When a tetragonal MoB(001) contact on cubic GaSb(100) is calculated with r2SCAN+rVV10 with HSE06 band edges (remark: this method failed a lab check: a barrier's change between two metals on one substrate), the barrier height Φ_Bn is 0.659 eV and the barrier height Φ_Bp is -0.0447 eV. We ran r2SCAN on Ni₂RhGa₃ (space group P4/mmm, no. 123) and found that its Drude plasma frequency is 5.55 eV, its RMS Fermi velocity is 6.64 ×10⁵ m/s, its ρ_0λ product is 11.0 ×10⁻¹⁶ Ω m², its minimum plasma frequency is 5.01 eV, its largest principal plasma frequency is 5.81 eV and its ρ_0λ along the best axis is 10.2 ×10⁻¹⁶ Ω m². We ran rev-vdW-DF2 on C20H8N2S4 (space group P21) (at 4.5 GPa) and found that its m_e* is 5.64 mₑ. When ZnGa₄As₄S (space group R3m, no. 160) is calculated with r2SCAN, the hole effective mass (harmonic mean over directions) is 0.164 mₑ. We ran HSE12s on NaHgSbTe₄ (space group I4̄, no. 82) and found that its lowest zone-centre optic mode frequency (negative when imaginary) is 20.41 cm^-1. When Rb₃Ag₂PdF₉ (space group P3̄m1, no. 164) is calculated with r2SCAN, the net magnetic moment μ is 0.00 μB/atom. When Rb2NpCl4F2 (space group C2/m) is calculated with r2SCAN+U, the average Bader charge of Rb is 0.89 e, the average Bader charge of Np is 2.53 e, the average Bader charge of Cl is -0.72 e and the average Bader charge of F is -0.72 e. We ran r2SCAN on the (001) facet of YSnF₇ (space group P2₁, no. 4) (outermost layer F, subsurface 2 F, from the bulk band edges) and found that its surface ionization potential is 10.92 eV. When β-CsCoO₂ is calculated with r2SCAN+U, the E_hull is 0.0 meV atom⁻¹ and the volumetric mass density is 4.80 g/cm3. When the Al–Ga complex (Al_{In}–Ga_{In}) in bixbyite In₂O₃ (space group Ia3̄, no. 206) is calculated with r2SCAN, the pairing energy for (Al_{In}-Ga_{In})⁺¹ formed from Al_{In}⁺¹ + Ga_{In}⁰ (isolated defects minus complex) is 0.07 eV and the pairing energy for (Al_{In}-Ga_{In})⁰ formed from Al_{In}⁰ + Ga_{In}⁰ (isolated defects minus complex) is -0.16 eV. When the Al–N complex (Al_{Ga}–N_{O}) in InGaZnO₄ (space group P2/m, no. 10) (chemically ordered alloy) is calculated with HSE06, the (+2/0) defect level above the top of the valence band is 1.10 eV, the (+2/0) defect level below the bottom of the conduction band is 1.88 eV, the (0/−1) defect level above the top of the valence band is 2.24 eV and the (0/−1) defect level below the bottom of the conduction band is 0.74 eV. When a cubic V₃Si(110) contact on cubic GaAs(110) is calculated with r2SCAN+rVV10 with HSE06 band edges (remark: this method failed a lab check: a barrier's change between two metals on one substrate), the barrier height Φ_Bn is 0.770 eV and the barrier height Φ_Bp is 0.536 eV.